{"compound": "SnGe3Se3S", "space_group": "#38", "method": "r²SCAN", "unit cell volume [Å³]": 375.7, "number of formula units Z": 2, "volume per atom [Å³]": 23.48}
{"compound": "tin lead silicide (Sn3Pb6Si)", "space_group": "#160", "method": "r2SCAN+rVV10", "unit cell volume (hexagonal axes, 30 atoms) [Å³]": 1107}
{"compound": "monoclinic Ni4B3", "method": "SevenNet-0 (machine-learned potential)", "unit cell volume (Z = 4) [Å³]": 237.2}
{"compound": "RuLaSrBaO6", "space_group": "#146", "method": "HSE", "remark": "not the ground state", "unit cell volume (hexagonal axes, 30 atoms) [Å³]": 453.3}